Calculated properties

| Compound | Symmetry | System | experiment | Method | Result |
|---|---|---|---|---|---|
| MgPt2B | P6222, #180 | - | - | r2SCAN | energy above hull 52 meV/atom; cohesive energy 5.39 eV/atom; states at Fermi level 0.38 per eV per atom; unenhanced Sommerfeld coefficient 3.60 mJ/(mol K²); density 11.85 g/cm³; formation energy with spin-orbit coupling -0.543 eV/atom |
| BaRhPdIn2 | P4/nmm, #129 | - | - | r2SCAN | energy above hull 33 meV/atom; cohesive energy 3.86 eV/atom; states at Fermi level 0.57 per eV per atom; unenhanced Sommerfeld coefficient 6.65 mJ/(mol K²); density 7.91 g/cm³ |
| Ga4BiAs3 | P-43m, #215 | - | - | r²SCAN+rVV10 | vibrational entropy (50 K) 38.4 J/(mol K); vibrational entropy (100 K) 104.0 J/(mol K); vibrational entropy (200 K) 210.4 J/(mol K); vibrational entropy (298 K) 283.2 J/(mol K); vibrational entropy (600 K) 418.4 J/(mol K); vibrational entropy (1000 K) 519.2 J/(mol K) |
| CoInSn4 | P4/mmm, #123 | at the lattice parameters of CoAuSn4 | - | PBEsol+DMFT | electronic heat capacity coefficient γ 8.124 mJ/(mol K²) |
| Pd15AgBi4 | P4/mmm, #123 | - | - | r2SCAN | energy above hull 6 meV/atom; cohesive energy 3.88 eV/atom; states at Fermi level 0.31 per eV per atom; unenhanced Sommerfeld coefficient 14.4 mJ/(mol K²); density 12.49 g/cm³; formation energy with spin-orbit coupling -0.159 eV/atom |
| Y8GeSi3Te4 | R-3m, #166 | - | - | r²SCAN+rVV10 | energy above hull 13 meV/atom; cohesive energy 5.29 eV/atom; states at Fermi level 0.12 per eV per atom; unenhanced Sommerfeld coefficient 4.5 mJ/(mol K²); density 5.24 g/cm³; formation energy with spin-orbit coupling -1.336 eV/atom |
| Sc4Ru3Ir | I4/mmm, #139 | - | - | r2SCAN | energy above hull 0.0 meV/atom; cohesive energy 5.99 eV/atom; states at Fermi level 0.57 per eV per atom; unenhanced Sommerfeld coefficient 10.80 mJ/(mol K²); density 8.59 g/cm³; formation energy with spin-orbit coupling -0.721 eV/atom |
| Cr2Mn | Cmcm | +0.8% biaxial strain in the (010) plane | - | PBEsol+DMFT | electronic heat capacity coefficient γ 13.308 mJ/(mol K²) |
| La6PdGe2 | P-62m, #189 | - | - | r2SCAN | energy above hull 47 meV/atom; cohesive energy 4.60 eV/atom; states at Fermi level 0.96 per eV per atom; unenhanced Sommerfeld coefficient 20.34 mJ/(mol K²); density 6.82 g/cm³ |
| RhCo4 | I4/mmm | (110) surface, 3.6 Å film | - | PBEsol+DMFT | electronic heat capacity coefficient γ 199.15 mJ/(mol K²) |
| Ca3Ga2 | Immm, #71 | - | - | r2SCAN | energy above hull 21 meV/atom; cohesive energy 2.83 eV/atom; states at Fermi level 0.43 per eV per atom; unenhanced Sommerfeld coefficient 5.10 mJ/(mol K²); density 3.18 g/cm³ |
| Hf2MoPd | Fm-3m, #225 | - | - | PBEsol+DMFT | electronic heat capacity coefficient γ 3.600 mJ/(mol K²) |
| Mn6FeGaN2 | Fm-3m, #225 | - | - | PBEsol+DMFT | electronic heat capacity coefficient γ 69.40 mJ/(mol K²) |
| Ni5InAs | P4/mmm | - | - | PBEsol+DMFT | electronic heat capacity coefficient γ 4.634 mJ/(mol K²) |
| CaMnRhP2 | I-4m2, #119 | under uniaxial strain of -0.5% in the [100] direction | - | PBEsol+DMFT | electronic heat capacity coefficient γ 6.265 mJ/(mol K²) |
| VMnIrNi | Pmmm | - | - | PBEsol+DMFT | electronic heat capacity coefficient γ 24.040 mJ/(mol K²) |
| alpha-Ti3AlC2 | - | - | Sommerfeld coefficient 4.5 mJ/(mol K²) (MAX phase, low-temperature heat capacity) | PBEsol+DMFT | electronic heat capacity coefficient γ 4.620 mJ/(mol K²) |
| BaSrPt | P3m1 | - | - | r²SCAN+rVV10 | energy above hull 35 meV/atom; cohesive energy 4.07 eV/atom; states at Fermi level 0.38 per eV per atom; unenhanced Sommerfeld coefficient 2.70 mJ/(mol K²); density 5.62 g/cm³; formation energy with spin-orbit coupling -0.585 eV/atom |
| AgPtO2 | P2/m, #10 | - | - | r2SCAN | isochoric heat capacity (50 K) 24.8 J/(mol K); isochoric heat capacity (100 K) 41.6 J/(mol K); isochoric heat capacity (200 K) 64.4 J/(mol K); isochoric heat capacity (298 K) 78.4 J/(mol K); isochoric heat capacity (600 K) 93.2 J/(mol K); isochoric heat capacity (1000 K) 97.2 J/(mol K) |
| CoIn2 | P4/mmm | - | CoIn2 (CuMg2 type, Fddd): density 8.68 g/cm³ | r2SCAN | energy above hull 53 meV/atom; cohesive energy 3.13 eV/atom; states at Fermi level 0.83 per eV per atom; unenhanced Sommerfeld coefficient 5.85 mJ/(mol K²); density 8.18 g/cm³ |
| MgNb5Rh6 | P2/m | - | - | r2SCAN | energy above hull 55 meV/atom; cohesive energy 5.98 eV/atom; states at Fermi level 0.68 per eV per atom; unenhanced Sommerfeld coefficient 19.1 mJ/(mol K²); density 9.80 g/cm³ |
| AlC2P | I-42d | - | - | harmonic phonons in HSE06 (as a correction to r²SCAN's) | zero-point energy by HSE06 109.6 meV per atom; vibrational entropy at 298 K by HSE06 35.2 J/(mol K); harmonic heat capacity at 298 K by HSE06 54.4 J/(mol K) |
| TbTi2Ga4 | I4/mmm, #139 | - | - | PBEsol+DMFT | electronic heat capacity coefficient γ 16.793 mJ/(mol K²) |
| Ni5In2Sn | I4/mmm, #139 | - | - | PBEsol+DMFT | electronic heat capacity coefficient γ 18.856 mJ/(mol K²) |